First-principles data

Formula	Space group	Method	Result
Te	C2/m	DFT-PBEsol	cell volume V 187.4 Å³; number of atoms in the cell 6
RbScTe2	No. 166	r2SCANh	cell volume V (hexagonal axes) 1647 Å³; number of atoms in the cell 48
Cu3PS2Se2	No. 42	MACE-MPA-0 (machine-learned potential)	cell volume V 617.0 Å³; number of atoms in the cell 32
cubic SrF2	No. 225	DFT-PBEsol	cell volume V (Z = 4) 190.8 Å³
Cr3C2	Pnma	MACE-MPA-0 (machine-learned potential)	cell volume V (20 atoms) 171.2 Å³; volume per atom 8.558 Å³
Fe2CoPd2	I4mm	DFT-r2SCAN	cell volume V 132.1 Å³; number of atoms in the cell 10
Fr2PdP2	Cmcm	r2SCAN+rVV10	cell volume V 651.8 Å³; number of formula units Z 4
ordered In0.5Al0.5Bi	No. 115	revTPSS	cell volume V (8 atoms) 283.3 Å³